DFT results

SiC(110) [F4̄3m]/PdS(001) heterojunction; r2SCAN+rVV10 with HSE06 band edges; valence band lineup (SiC measured from PdS) -0.41 eV; conduction band lineup (SiC measured from PdS) 0.93 eV
F-43m AlSb(110) on F-43m InAs(110), fit 2; r2SCAN+rVV10 with dielectric-dependent hybrid r2SCAN band edges (remark: this method missed its lab check); valence band lineup (AlSb measured from InAs) 0.17 eV; conduction band lineup (AlSb measured from InAs) 1.56 eV; vs expt.: the interface of AlSb with InAs: valence band offset = 0.18 eV (in size, film, strained InAs grown on AlSb, X-ray photoemission spectroscopy), conduction band offset = 1.35 eV (AlSb's edge is the higher, InAs Gamma minimum to AlSb X minima)
BaAl₂Te₄(100)/Y₂SiO₅(201̄) heterojunction; r2SCAN+rVV10 with HSE06 band edges; valence band lineup (BaAl₂Te₄ measured from Y₂SiO₅) 2.35 eV; conduction band lineup (BaAl₂Te₄ measured from Y₂SiO₅) -2.20 eV
AgGaSe₂(101)/AuI(001) heterojunction; r2SCAN+rVV10 with HSE06 band edges; valence band lineup (AgGaSe₂ measured from AuI) -0.257 eV; conduction band lineup (AgGaSe₂ measured from AuI) -0.970 eV
Fm-3m CaF2(111) on I41/amd ZrSiO4(100); r2SCAN+rVV10 with HSE06 band edges; valence band lineup (CaF₂ measured from ZrSiO₄) -1.35 eV; conduction band lineup (CaF₂ measured from ZrSiO₄) 1.65 eV
PdSe₂(001)/GaSb(110) heterojunction; r2SCAN+rVV10 with HSE06 band edges; valence band lineup (PdSe₂ measured from GaSb) -0.19 eV
HfO₂(001) [Pbca]/SrO(100) heterojunction, fit 2; r2SCAN+rVV10 with HSE06 band edges; valence band lineup (HfO₂ measured from SrO) -1.24 eV; conduction band lineup (HfO₂ measured from SrO) -0.00718 eV
Sc₂O₃(110)/In₂O₃(110) heterojunction; r2SCAN+rVV10 with HSE06 band edges; valence band lineup (Sc₂O₃ measured from In₂O₃) -0.22 eV; conduction band lineup (Sc₂O₃ measured from In₂O₃) 2.87 eV
monoclinic ZrO₂(111̄)/hexagonal CdSe(101̄0) heterojunction; r2SCAN+rVV10 with HSE06 band edges; valence band lineup (ZrO₂ measured from CdSe) -2.27 eV; conduction band lineup (ZrO₂ measured from CdSe) 1.47 eV
I-42d ZnGeAs2(101) on I-42d ZnGeP2(101), fit 2; r2SCAN+rVV10 with dielectric-dependent hybrid r2SCAN band edges (remark: not checked against measurements); valence band lineup (ZnGeAs₂ measured from ZnGeP₂) 0.49 eV; conduction band lineup (ZnGeAs₂ measured from ZnGeP₂) -0.41 eV
R-3 ZnPdF6(01-12) on R3m InGaZnO4(11-20); r2SCAN+rVV10 with HSE06 band edges; valence band lineup (ZnPdF₆ measured from InGaZnO₄) -2.56 eV; conduction band lineup (ZnPdF₆ measured from InGaZnO₄) -1.65 eV
WSe₂(0001)/tetragonal PbTiO₃(100) heterojunction; r2SCAN+rVV10 with HSE06 band edges; valence band lineup (WSe₂ measured from PbTiO₃) 0.76 eV; conduction band lineup (WSe₂ measured from PbTiO₃) -0.68 eV
HfSe₂(0001)/SrGeTeO₆(0001) heterojunction; r2SCAN+rVV10 with HSE06 band edges; valence band lineup (HfSe₂ measured from SrGeTeO₆) 0.30 eV; conduction band lineup (HfSe₂ measured from SrGeTeO₆) -3.95 eV
Gd₂O₃(110)/Si₃Ge(112) [diamond structure (110)] heterojunction; r2SCAN+rVV10 with HSE06 band edges (remark: 4f levels left out); valence band lineup (Gd₂O₃ measured from Si₃Ge) -3.74 eV; conduction band lineup (Gd₂O₃ measured from Si₃Ge) 0.823 eV
I-42d CuAlSe2(101) on I-42d AgGaS2(101); r2SCAN+rVV10 with HSE06 band edges (remark: not checked against measurements); valence band lineup (CuAlSe₂ measured from AgGaS₂) 0.56 eV; conduction band lineup (CuAlSe₂ measured from AgGaS₂) 0.60 eV
SrTe(100)/TaON(100) heterojunction; r2SCAN+rVV10 with HSE06 band edges; valence band lineup (SrTe measured from TaON) 2.47 eV; conduction band lineup (SrTe measured from TaON) 1.59 eV
hexagonal GaN(112̄0)/RuP₂(010) heterojunction; r2SCAN+rVV10 with HSE06 band edges; valence band lineup (GaN measured from RuP₂) -0.91 eV; conduction band lineup (GaN measured from RuP₂) 1.24 eV
hexagonal CuAlO₂(101̄0)/RuP₂(101) heterojunction; r2SCAN+rVV10 with HSE06 band edges; valence band lineup (CuAlO₂ measured from RuP₂) -1.40 eV; conduction band lineup (CuAlO₂ measured from RuP₂) 1.05 eV
R-3m AgScO2(0001) on P63mc BeO(10-10), fit 2; r2SCAN+rVV10 with HSE06 band edges; valence band lineup (AgScO₂ measured from BeO) 4.06 eV; conduction band lineup (AgScO₂ measured from BeO) -2.01 eV
MgS(100)/BaCu₂S₂(100) heterojunction; r2SCAN+rVV10 with HSE06 band edges; valence band lineup (MgS measured from BaCu₂S₂) -1.58 eV; conduction band lineup (MgS measured from BaCu₂S₂) 0.23 eV
Fm-3m Mg2Ge(111) on Fdd2 Ba3P4(010); r2SCAN+rVV10 with HSE06 band edges; valence band lineup (Mg₂Ge measured from Ba₃P₄) 0.797 eV; conduction band lineup (Mg₂Ge measured from Ba₃P₄) 0.148 eV
HgCdO₂(100)/hexagonal CdSe(101̄0) heterojunction; r2SCAN+rVV10 with HSE06 band edges; valence band lineup (HgCdO₂ measured from CdSe) -0.78 eV; conduction band lineup (HgCdO₂ measured from CdSe) -0.39 eV
P63mc ZnS(0001)A [4H polytype] on P41212 TeO2(110); r2SCAN+rVV10 with HSE06 band edges; valence band lineup (ZnS measured from TeO₂) -0.40 eV; conduction band lineup (ZnS measured from TeO₂) -1.08 eV
Fm-3m BaS(100) on Fm-3m SrS(100); r2SCAN+rVV10 with HSE06 band edges; valence band lineup (BaS measured from SrS) 0.0938 eV; conduction band lineup (BaS measured from SrS) -0.257 eV